monoclinic Dy2O3 (C2/m), oxygen self-interstitial; r2SCAN with HSE06 band edges (remark: further charges may be stable; 4f levels left out); (0/-2) CTL above the VBM 2.34 eV; (0/-2) CTL below the CBM 3.22 eV
MgTi4O8 (P1); r2SCAN+U shifted to the HSE06 gap; refractive index n at 5° from [010] (λ = 589 nm) 1.38; n(589 nm) at 14° from the a axis 2.40; refractive index approximately perpendicular to (001) at a wavelength of 589 nm 2.73
Mo5WV2Ta (Cmc2_1); r2SCAN; electron occupation of the 4d subshell per molybdenum atom 5.2; DOS-weighted average of E − EF over occupied Mo 4d states -2.55 eV
Ce2Np2N7 (Fd-3m); r2SCAN; hole effective density of states (Nv) at 300 K 3.5e+20 cm⁻³; spacing between the uppermost valence band and the next one of like spin 0.00 eV; absolute energy difference between the majority- and minority-spin VBMs 0.06 eV